Simulation summary

With r2SCAN+rVV10, we obtain for tetragonal Sn(110) deposited on rhombohedral MoB2(10-14) an ideal work of separation of 2.01 J/m², a minimum interfacial distance of 2.38 Å and a ΔΦ (Sn relative to MoB2) of -0.285 eV.
Calculations on I41/amd Sn(100) on P4132 Mo3Al2C(100) with r2SCAN+rVV10 yield an ideal work of separation of 2.56 J/m², a minimum interfacial distance of 2.70 Å and a ΔΦ (Sn relative to Mo3Al2C) of -0.183 eV.